Ti2Hf2O (No. 123) was studied in DFT (PBEsol), where its unit-cell volume equals 78.18 Å³ and its number of formula units Z equals 1.

Within r2SCAN meta-GGA, Pd6Mn2Sb (No. 12) is found to have a unit-cell volume of 280.6 Å³, a number of formula units Z of 2 and a volume per atom of 15.59 Å³.